Calculated properties

ordered Ga0.5Al0.5Sb (space group P-4m2, No. 115) / DFT (r2SCAN) / unit cell volume (4 atoms): 116.9 Å³ / volume per atom: 29.23 Å³
CaIr2Al9 (space group P6/mmm, No. 191) / DFT (r2SCAN) / unit cell volume (Z = 1): 224.8 Å³ / volume per atom: 18.73 Å³
Co3AlO6 (space group R-3) / DFT (r2SCAN) / unit cell volume (hexagonal axes, 60 atoms): 508.2 Å³ / volume per atom: 8.470 Å³
BaCu2P2 (space group I4/mmm, No. 139) / DFT-PBEsol / unit cell volume: 183.8 Å³ / number of atoms in the cell: 10 / volume per atom: 18.38 Å³
CaLaAlHfO6 (space group Pc) / DFT (r2SCAN) / unit cell volume (20 atoms): 237.8 Å³
fluorite-type MgF2 (space group Fm-3m, No. 225) / MACE-MPA-0 (machine-learned potential) / unit cell volume (12 atoms): 122.7 Å³
Na4Sn5O12 (space group P-1, No. 2) / hybrid DFT (HSE06) / unit cell volume (42 atoms): 590.1 Å³
FePd6Au5 (space group Cmmm, No. 65) / DFT (r2SCAN) / unit cell volume (Z = 2): 379.6 Å³
Ba2CdAs2 (space group I4/mmm, No. 139) / DFT (r2SCAN) / unit cell volume: 383.4 Å³ / number of atoms in the cell: 10
MgCo2In (space group P4/mmm) / MACE-MPA-0 (machine-learned potential) / unit cell volume (Z = 1): 58.62 Å³ / volume per atom: 14.66 Å³
BaMgSi (space group Pnma) / PET-OMAD-S (machine-learned potential) / unit cell volume: 320.8 Å³ / number of atoms in the cell: 12
CdGa4As4Te (space group R3m, No. 160) / optB88-vdW / unit cell volume (hexagonal axes): 789.6 Å³ / number of atoms in the cell: 30